Computed values

Compound & Symmetry & System & Functional & Remark & Result \\
\hline
Ag2GeSbTe4 & P2/m & - & r2SCAN+rVV10 & - & DOS at E_F with SOC 0.28 per eV per atom \\
Au5Pb & P6/mmm & - & GGA-PBEsol & - & K_0 123 GPa \\
Tl2HgPu3O12 & C2/m & - & r²SCAN & - & cohesive energy per atom 4.63 eV/atom; mass density 8.34 g/cc; formation enthalpy with spin-orbit coupling -1.993 eV/atom \\
C4H8N2O2S & P-1 & - & r2SCAN+rVV10 & - & elastic stiffness constant C11 20.9 GPa; elastic stiffness constant C12 13.6 GPa; elastic stiffness constant C13 12.7 GPa; elastic stiffness constant C22 17.2 GPa; elastic stiffness constant C23 8.5 GPa; elastic stiffness constant C33 29.0 GPa \\
KNa2ZrF8 & P2/m & - & r²SCAN & - & magnitude of the Na quadrupole coupling constant 2.69 MHz; Na NQR frequency ν_NQR (highest line) 1.48 MHz; electric field gradient V_zz at Zr -3.77 ×10²¹ V/m²; asymmetry parameter of the electric field gradient at Zr 0.79; magnitude of the Zr quadrupole coupling constant 16.1 MHz; Zr NQR frequency ν_NQR (highest line) 4.40 MHz \\
Cs2PdAs2 & Cmcm & - & r2SCAN+rVV10 & - & hole effective mass along the c axis 0.53 m₀; m_h* (∥ a) 4.8 m₀; hole effective mass along b 13 m₀ \\
SrGa2Se2S2 & Cccm & - & r2SCAN+rVV10 and r2SCAN & - & electron Fröhlich parameter α_e 1.17; stabilisation energy of the electron polaron 35 meV; effective mass of the electron polaron 0.52 m₀; Fröhlich coupling constant α for holes 1.69; hole polaron binding energy 51 meV; m_pol (holes) 1.1 m₀ \\
Mo(110) on In2O3(110) (bixbyite structure) & - & - & r2SCAN+rVV10 & - & vertical distance across the interface 1.23 Å \\
Y3Mg5 & Cmmm & - & isotropic Eliashberg theory in r2SCAN & - & isotropic Migdal–Eliashberg critical temperature 0.0 K \\
BaSe3 & P4mm & - & r2SCAN+rVV10 & - & formation energy -1.2 eV/atom \\
LaScCu10 & Pmmm & - & r²SCAN & - & magnitude of the Sc quadrupole coupling constant 18.7 MHz; Sc NQR frequency ν_NQR (highest line) 3.99 MHz \\
WMo2Te6 & P-6m2 & - & r2SCAN with spin–orbit coupling & - & spin splitting Δ_CB 46 meV \\
0D Cs3Sb2I9 & - & - & r2SCAN+rVV10 & - & electron effective mass 0.36 m₀ \\
Y3GeTe2 & P-3m1 & - & PET-OMAD-S (machine-learned potential) & - & G_VRH 34.73 GPa; Young's modulus (Voigt–Reuss–Hill average) 88.26 GPa; elastic stiffness coefficient c11 109.4 GPa; elastic stiffness coefficient c12 31.58 GPa; elastic stiffness coefficient c13 51.46 GPa; elastic stiffness coefficient c33 89.35 GPa \\
Pd2Zn3Al & C2/c & - & r²SCAN & - & nearest-neighbour spacing d(Zn–Zn) 2.55 Å; NN Pd–Zn separation 2.58 Å; NN Zn–Al separation 2.63 Å \\
BaTiPdAs2 & I-4m2 & - & r²SCAN & - & NN Pd–As separation 2.54 Å; NN Ti–As separation 2.54 Å; NN Ba–As separation 3.48 Å \\
Sc2Au6Zn & P42/mnm & - & r²SCAN & - & formation energy -0.6 eV/atom \\
ZrTiNi2Cu2Al2 & P-4m2 & - & r²SCAN & - & average QTAIM charge of Zr 1.48 e; average QTAIM charge of Ti 1.38 e; average QTAIM charge of Ni -1.50 e; average QTAIM charge of Cu -1.10 e; average QTAIM charge of Al 1.18 e \\
ZrO2 & P42/nmc & interstitial Al, in the growth that favours it most & r2SCAN with HSE06 band edges & further charges may be stable & charge-state +3 formation energy (E_F at the VB maximum) -9.60 eV; charge-state +2 formation energy (E_F at the VB maximum) -4.74 eV; charge-state +1 formation energy (E_F at the VB maximum) 0.31 eV \\
GeS2 & P63mc & - & HSE06+D3(BJ) & - & lowest ω_opt(Γ) (< 0 if imaginary) 35.14 cm⁻¹ \\
Zr2TiGa2(101) & P4/mbm & d_slab = 8.3 Å & r²SCAN & - & density of states within about 0.2 eV of the Fermi energy 0.653 states/eV per atom; spin polarization ratio near the Fermi energy 4.24 %; highest spin moment of any atom 1.375 μB \\
CaGe3Se4 & Pm & - & r²SCAN & - & energy above the convex hull 72 meV/atom; cohesive energy per atom 3.67 eV/atom; mass density 4.81 g/cc \\
ZnSiP & C2/m & - & r²SCAN & - & volume 19 Å³ per atom \\
Ca4Ag2AuIn & R-3m & - & r²SCAN & - & Ca 3d contribution to N(E_F) in states per eV per Ca atom 0.37; Ag 4d contribution to N(E_F) in states per eV per Ag atom 0.029; Au 5d contribution to N(E_F) in states per eV per Au atom 0.038; In 5s contribution to N(E_F) in states per eV per In atom 0.021; In 5p contribution to N(E_F) in states per eV per In atom 0.81 \\
BiAl2O5 & Pnma & treated as non-magnetic & r2SCAN+rVV10 & - & mass density 6.68 g/cc; cohesive energy per atom 5.53 eV/atom \\
CsNaPdH2 & I4mm & - & r2SCAN shifted to the HSE06 gap & - & calculated onset–gap separation (E_onset − E_gap) 0.79 eV; direct absorption edge (α = 10 μm⁻¹) 1.62 eV; photovoltaic efficiency limit of a 0.5 μm film from direct optical transitions 11.8 % \\
rock-salt TmAs & Fm-3m & - & HSE06+D3 & 4f levels left out & calculated E_g 0.0 eV \\
MgGe2VO6 & P21/c & - & r2SCAN+U & - & magnitude of the V quadrupole coupling constant 1.13 MHz; V NQR frequency ν_NQR (highest line) 0.223 MHz \\
SbPS4(110) & C2221 & d_slab = 5.4 Å & HISS+SOC & - & E_vac − E_VBM 7.0 eV \\
Lu3NbO7 & P-1 & - & r²SCAN & - & energy above the convex hull 27 meV/atom; cohesive energy per atom 7.17 eV/atom; mass density 8.69 g/cc \\
Cr2MoVN4 & P3m1 & P3m1 configuration, 9% heteroatomic pairs & HSE & - & calculated E_g 0.0 eV \\
Ca10(PO4)6S & P-3 & - & r²SCAN & - & basal-plane hole effective mass 12 m₀ \\